1. orthorhombic LiB₃O₅(100)/rhombohedral RbLaS₂(10-14): r2SCAN+rVV10 work of separation 0.35 J/m², shortest distance across 2.01 Å, interface dipole 0.67 eV
2. Pnma Li3PO4(100) on P-3m1 CaMg2Bi2(01-11), fit 2: r2SCAN+rVV10 work of separation 0.171 J/m², shortest distance across 3.07 Å, interface dipole 0.00474 eV
3. I4/mmm Y2BiO2(101) on Pbcn Mo2C(101): r2SCAN+rVV10 work of separation 2.23 J/m², shortest distance across 2.09 Å, contact potential -1.72 eV
4. P-3m1 ZrTe2(0001) on Fm-3m Cu(111): r2SCAN+rVV10 work of separation 1.15 J/m², shortest distance across 2.53 Å, contact potential 0.00472 eV
5. pyrite-type CuS₂(100)/monoclinic Ir₄Si₅(001): r2SCAN+rVV10 work of separation 1.75 J/m², shortest distance across 2.17 Å, contact potential 0.63 eV
6. 2L-LuAgP₂Se₆: r2SCAN+rVV10 (remark: this method failed a lab check: work of separation) work of separation 0.255 J/m²
7. hexagonal AuSn(0001)/cubic BeS(110): r2SCAN+rVV10 (remark: this method failed a lab check: work of separation) work of separation 0.102 J/m²
8. cubic ScPtSb(110)/perovskite YScO₃(100): r2SCAN+rVV10 work of separation 1.46 J/m², shortest distance across 1.88 Å, interface dipole 0.99 eV
9. orthorhombic ScGe₂(010)/hexagonal Si₃N₄(10-10): r2SCAN+rVV10 (remark: this method failed a lab check: work of separation) work of separation 2.40 J/m²
10. cubic Gd₂O₃(110)/tetragonal MgF₂(100): r2SCAN+rVV10 work of separation 0.98 J/m², shortest distance across 1.95 Å, interface dipole -2.02 eV
11. orthorhombic Y₃TaO₇(110)/rhombohedral GeSb₂Te₄(0001): r2SCAN+rVV10 work of separation 0.39 J/m², shortest distance across 2.80 Å, interface dipole 0.23 eV
12. orthorhombic Ru₅Si₃(110)/hexagonal WC(10-11): r2SCAN+rVV10 work of separation 5.16 J/m², shortest distance across 1.98 Å, contact potential 0.53 eV
13. P63/mmc AuSn(0001) on P42/nmc ZrO2(100), fit 4: r2SCAN+rVV10 (remark: this method failed a lab check: work of separation) work of separation 0.836 J/m²
14. Fm-3m Al(111) on Fd-3m ZrW2(111): r2SCAN+rVV10 work of separation 4.36 J/m², shortest distance across 2.70 Å, contact potential -0.950 eV
15. tetragonal ZnSnAs₂(100)/cubic GaAs(100), fit 2: r2SCAN+rVV10 work of separation 1.95 J/m², shortest distance across 2.41 Å, interface dipole -0.40 eV
16. orthorhombic W₂C(111)/bcc W(110): r2SCAN+rVV10 work of separation 5.21 J/m², shortest distance across 2.21 Å, contact potential -0.59 eV
17. TiAl-ended antiperovskite-type Ti₃AlN(111) covered by Ta(110): r2SCAN+rVV10 work of separation 4.86 J/m², work of adhesion (at most twice the metal's surface energy) 4.86 J/m², contact angle 46 degrees, spacing 2.29 Å
18. cubic ScPd₃(110)/β-Ag₂MoO₄(110): r2SCAN+rVV10 (remark: this method failed a lab check: work of separation) work of separation 2.57 J/m²
19. Fm-3m Rh2P(100) on P21/c Ba2Bi2O5(100): r2SCAN+rVV10 (remark: this method failed a lab check: work of separation) work of separation 1.43 J/m²
20. cubic BAs(110)/cubic Ca₃BiN(110): r2SCAN+rVV10 work of separation 0.738 J/m², shortest distance across 2.98 Å
21. Mo(110) on Al2O3(01−12) (corundum structure): r2SCAN+rVV10 (remark: this method failed a lab check: a work of adhesion's change between two substrates) work of separation 1.82 J/m², work of adhesion (at most twice the metal's surface energy) 1.82 J/m², contact angle 117 degrees
22. cubic BaO(100)/tetragonal ZnP₂(001): r2SCAN+rVV10 work of separation 0.60 J/m², shortest distance across 1.90 Å, interface dipole -1.82 eV
23. rock salt-type SrO(001) covered by Pt₃Sn(111): r2SCAN+rVV10 (remark: this method failed a lab check: a work of adhesion's change between two substrates) work of separation 1.23 J/m², work of adhesion (at most twice the metal's surface energy) 1.23 J/m², contact angle 106 degrees
24. Pm-3m Sc3InN(110) on Fm-3m TaN(100), fit 2: r2SCAN+rVV10 work of separation 2.16 J/m², shortest distance across 2.14 Å, contact potential -0.280 eV
25. P6/mmm ThIr5(0001) on R-3 MgPSe3(0001): r2SCAN+rVV10 (remark: this method failed a lab check: work of separation) work of separation 2.00 J/m²
26. zinc-blende AlSb(110)/cubic PbS(100): r2SCAN+rVV10 work of separation 0.694 J/m², shortest distance across 2.32 Å
27. monoclinic Lu₂WO₆(100)/pyroxene-type BiGaO₃(001): r2SCAN+rVV10 work of separation 1.51 J/m², shortest distance across 1.88 Å, interface dipole -0.61 eV
28. hexagonal MoS₂(0001)/tetragonal ZnF₂(101): r2SCAN+rVV10 work of separation 0.338 J/m², shortest distance across 2.93 Å, interface dipole -0.157 eV
29. fcc Rh(110)/orthorhombic AlGaN₂(100) [wurtzite (11-20)], fit 2: r2SCAN+rVV10 (remark: this method failed a lab check: work of separation) work of separation 2.50 J/m²
30. fluorite-type CdF₂(111) covered by Mo(110): r2SCAN+rVV10 (remark: this method failed a lab check: a work of adhesion's change between two substrates) work of separation 1.38 J/m², work of adhesion (at most twice the metal's surface energy) 1.38 J/m², contact angle 126 degrees
31. Sr-ended orthorhombic perovskite-type SrZrO₃(010) covered by TiN(001): r2SCAN+rVV10 (remark: this method failed a lab check: a work of adhesion's change between two substrates) work of separation 0.960 J/m², work of adhesion (at most twice the metal's surface energy) 0.963 J/m², contact angle 117 degrees
32. rhombohedral RbTbSe₂(10-11)/cubic GaAs(110): r2SCAN+rVV10 work of separation 0.190 J/m², shortest distance across 3.35 Å, interface dipole -0.754 eV